Computed values

compound; space group; theory; result
LuGeO3Cl; #12; DFT-r2SCAN; "mean Bader charge (Lu) 2.21 e; mean Bader charge (Ge) 2.54 e; mean Bader charge (O) -1.33 e; mean Bader charge (Cl) -0.77 e"
InSn2Bi; R3m; r2SCAN+rVV10; "mean Bader charge (In) 0.13 e; mean Bader charge (Sn) -0.03 e; mean Bader charge (Bi) -0.07 e"